We ran r²SCAN with hybrid band edges on a film of a-La0.8P0.2O1.7 on 4H-SiC (remark: a learned potential made the glass; this method failed a lab check: barrier for electrons) and found that its conduction-band offset ΔE_c (insulator relative to the semiconductor) is 1.181 eV.
When MgO(100) [Fm-3m] with a Nb2AlC(0001) [P63/mmc] overlayer is calculated with r²SCAN+rVV10 with HSE06 band edges (remark: this method failed a lab check: a barrier's change between two metals on one substrate), the n-SBH is 2.68 eV and the p-SBH is 4.01 eV.
When Co(0001)/SrHfO3(001) is calculated with r²SCAN+rVV10 with HSE06 band edges, the n-SBH is 2.12 eV.
When Bi(0001)/Nb2O5(111) is calculated with r²SCAN+rVV10 with HSE06 band edges, the n-SBH is 0.556 eV.
When Ag(111)/MgSiN2(010) is calculated with r²SCAN+rVV10 with HSE06 band edges, the n-SBH is 2.97 eV.
We ran r²SCAN+rVV10 with HSE06 band edges on LaInO3(001) [Pnma] with a Nb2Se(100) [C2/m] overlayer, fit 2 (remark: this method failed a lab check: a barrier's change between two metals on one substrate) and found that its n-SBH is 1.08 eV and its p-SBH is 3.27 eV.
We ran r²SCAN+rVV10 with HSE06 band edges on R-3m Bi4Se3(0001) on Fd-3m La2Hf2O7(110) (remark: this method failed a lab check: a barrier's change between two metals on one substrate) and found that its n-SBH is 3.56 eV and its p-SBH is 2.34 eV.
We ran r²SCAN+rVV10 with HSE06 band edges on Cu(111)/TeO2(100) and found that its n-SBH is 1.61 eV.
We ran r²SCAN with HSE06 band edges on a film of ZrCr2 on O-terminated diamond(001) (remark: this method failed its lab check) and found that its n-SBH is 3.02 eV and its p-SBH is 2.28 eV.
We ran r²SCAN with HSE06 band edges on a film of LaCu2 on Ge(001) (remark: this method failed its lab check) and found that its n-SBH is 0.31 eV and its p-SBH is 0.34 eV.
When a film of Y3Ge5 on GaSb(001) is calculated with r²SCAN with HSE06 band edges (remark: this method failed a lab check: a barrier's change between two contacts on one III–V crystal; this method failed a lab check: a barrier's change between two nitrides or other such compounds on Si or Ge), the n-SBH is 0.09 eV and the p-SBH is 0.45 eV.
When a film of Hf2Cu on GaN(000-1) is calculated with r²SCAN with HSE06 band edges (remark: this method failed its lab check), the n-SBH is -0.10 eV and the p-SBH is 3.26 eV.